First-principles data

Task: estimate the r2SCAN+rVV10 with HSE06 band edges result for a substitutional europium impurity at the mercury site in HgIn4P4S [R3m, rhombohedral] (in the growth regime where the defect forms most readily).
Answer: formation energy with Fermi level at valence band top (charge 0) 1.12 eV

Task: estimate the GAM result for a neutral vacancy on the titanium sublattice (14-fold site) in Ti3Co [Cmcm, orthorhombic] (simulation box of 24 atoms).
Answer: density of states within about 0.4 eV of the Fermi level 1.421 states/eV per atom

Task: estimate the DFT (r2SCAN) result for Tm2NiSn6 [Cmmm, orthorhombic].
Answer: permittivity at 633 nm (ε1) -5.1 and permittivity at 633 nm (ε2) 25

Task: estimate the r2SCAN+rVV10 result for Ba9Bi3N2 [P-3m1, trigonal].
Answer: states at the Fermi level 0.52 per eV per atom

Task: estimate the DFT (r2SCAN) result for Ba3Sr2Mg3 [Immm, orthorhombic].
Answer: nearest neighbours (Sr–Mg) 3.63 Å and nearest neighbours (Ba–Mg) 3.77 Å

Task: estimate the r2SCAN+rVV10 result for C16H20F12O4 [P-1].
Answer: electron density of states mass 2.8 m_e, effective density of conduction states at 300 K 1.2e+20 per cm³, distance to the next conduction band 0.20 eV, hole mass 32 m_e, hole density of states mass 13 m_e and effective density of valence states at 300 K 1.2e+21 per cm³

Task: estimate the r2SCAN+rVV10 result for In2Se2S [C2/m, monoclinic] (temperature: 600 K).
Answer: cubic forces at classical thermal displacements percent of harmonic 29, four phonon percent of heat carrying phonons scattering 15 and tunnelling percent of conductivity 14

Q: What does r2SCAN+U shifted to the HSE06 gap give for MnFeGaO4 [Imma, orthorhombic]?
A: The calculated onset above band gap is 0.22 eV, the onset of direct absorption at 10 per μm is 3.01 eV, the direct absorption at 589 nm is 0.00 per μm and the efficiency of an ideal solar cell 0.5 μm thick by direct absorption is 13.0 %.

Q: What does N12 give for In3Al2P3As2 [R3m, rhombohedral] (-3.6% (0001) biaxial strain)?
A: The calculated band gap is 0.63 eV.

Q: What does r2SCAN+U give for K2AcPuO6 [P21/c, monoclinic]?
A: The mean Bader charge (K) is 0.86 e, the mean Bader charge (Ac) is 2.31 e, the mean Bader charge (Pu) is 2.77 e and the mean Bader charge (O) is -1.13 e.

Task: estimate the DFT (r2SCAN) result for YPt6Ga [P4/mmm, tetragonal].
Answer: colour CIELAB (L*) 80, colour CIELAB (a*) 2, colour CIELAB (b*) -3 and colour CIELAB (C*) 4

Q: What does DFT (r2SCAN) give for PbSn4Te5 [R-3m]?
A: The lowest optical phonon at the zone centre (negative if imaginary) is -42.25 cm⁻¹.

Task: estimate the DFT (r2SCAN) result for dicalcium hexaborate [P21/c, monoclinic].
Answer: shear modulus 64 GPa and Young's modulus 157 GPa

Task: estimate the DFT (r2SCAN) result for SrPt(PO4)2 [C2/c].
Answer: hole mass (along b) 2.1 m_e and hole mass (along c) 3.0 m_e

Task: estimate the r2SCAN+rVV10 with HSE06 band edges result for a film of Sr (001) on SrMoO4 (001).
Answer: electron barrier 0.48 eV

Task: estimate the DFT (r2SCAN) result for VWIr2 [Cmmm].
Answer: nearest neighbours (V–Ir) 2.72 Å and nearest neighbours (W–Ir) 2.72 Å

Q: What does DFT (r2SCAN) give for Y2MgRh4P3 [P-4m2, tetragonal]?
A: The unscreened plasma energy of free electrons is 3.26 eV, the least unscreened plasma energy over polarisations is 3.18 eV, the lowest plasmon is 18.50 eV, the sunlight absorbed by an opaque piece is 48 %, the daylight through a 10 nm film is 30 % and the width of hyperbolic range is 0.00 eV.

Q: What does r2SCAN+rVV10 give for (Al2O3)0.79(Y2O3)0.21 glass (remark: a learned potential made the glass)?
A: The harmonic heat capacity (500 K) is 0.827 J/(g K) and the harmonic heat capacity (600 K) is 0.867 J/(g K).

Task: estimate the SevenNet-l3i5 (machine-learned potential) result for SrOsF6 [R-3, rhombohedral].
Answer: lowest optical phonon at the zone centre (negative if imaginary) 53.76 cm⁻¹

Q: What does DFT (r2SCAN) give for HfCuSn2 [P4/nmm]?
A: The states at Fermi level with spin-orbit coupling is 0.47 per eV per atom.

Task: estimate the mBEEF result for rock-salt zirconium nitride [Fm-3m, cubic].
Answer: density of states within about 0.4 eV of the Fermi level 0.319 states/eV per atom

Task: estimate the r2SCAN+rVV10 result for Al0.6Hf0.28Si0.12O1.035N0.443 glass (remark: a learned potential made the glass; this method failed its lab check; its conductivities tend to be low).
Answer: Allen-Feldman thermal conductivity (100 K) 0.370 W/(m K), Allen-Feldman thermal conductivity (150 K) 0.570 W/(m K), Allen-Feldman thermal conductivity (200 K) 0.729 W/(m K), Allen-Feldman thermal conductivity (250 K) 0.850 W/(m K), Allen-Feldman thermal conductivity (400 K) 1.06 W/(m K) and Allen-Feldman thermal conductivity (500 K) 1.13 W/(m K)

Q: What does hybrid DFT (HSE06) give for Tl2VBr2Cl4 [C2/m, monoclinic]?
A: The sizes of the largest moments within atomic spheres (V) is 0.96 μB.

Q: What does hybrid DFT (HSE06) give for In2GaNpCl6 [R3, rhombohedral]?
A: The calculated least direct gap is 3.28 eV.